With rMS-RPBEl, we obtain for orthorhombic CMo4N2Si (space group No. 25) a formation energy of 0.02 eV per atom.
With r²SCAN, we obtain for Mg2Si2AsP3 (space group C2) an elastic constant (C44) of 44.4 GPa, an elastic constant (C55) of 30.2 GPa, an elastic constant (C66) of 51.1 GPa, an elastic constant (C15) of -23.5 GPa, an elastic constant (C25) of 5.1 GPa and an elastic constant (C35) of 6.3 GPa.
With r²SCAN, we obtain for cubic Be3Se4Zn (space group No. 215) a strongest infrared line of 451 cm-1, a strongest infrared line's intensity of 2925 km/mol, a total infrared intensity of 3475 km/mol and a highest polar longitudinal frequency of 564 cm-1.
Calculations on monoclinic H2ILiSe (space group No. 4) with optB86b-vdW yield a magnetic moment of 0.00 μB per atom.
Calculations on an orthorhombic CoLaNi4(041) slab (space group No. 65) with r²SCAN yield a surface energy of 1.80 J/m².
Calculations on trigonal Cl6KNaTh (space group No. 163) with r2SCAN+rVV10 yield an electrons per atom (filled shells, K 3p) of 6.0, a band centre from the valence band top (filled shells, K 3p) of -10.66 eV, an electrons per atom (filled shells, Th 6d) of 2.0, an electrons per atom (filled shells, Th 5f) of 0.6, a band centre from the valence band top (filled shells, Th 5f) of -0.54 eV and an electrons per atom (filled shells, Cl 3p) of 5.5.
Calculations on Y2Si2O7 (space group P21/m) with r²SCAN yield an isochoric specific heat at 298 K of 0.542 J/(g K).
Calculations on orthorhombic B3In2 (space group No. 71) with r²SCAN yield a volume of 15.3 Å³ per atom.